| compound | space group | theory | result |
|---|---|---|---|
| FeCd13 | C2/m | DFT-PBEsol | volume of the unit cell (28 atoms) 558.3 Å³ |
| Cu2HgAgLa4Sb8 | I-42m, #121 | PET-MAD-S 1.6 (machine-learned potential) | volume of the unit cell 836.5 Å³; number of formula units Z 2; volume per atom 26.14 Å³ |
| SrCaVO4 | I4mm | PET-OMat-S (machine-learned potential) | volume of the unit cell 185.1 Å³; number of formula units Z 2 |
| GaCuPt2 | P4/mmm, #123 | PET-OMat-S (machine-learned potential) | volume of the unit cell 57.46 Å³; number of atoms in the cell 4; volume per atom 14.36 Å³ |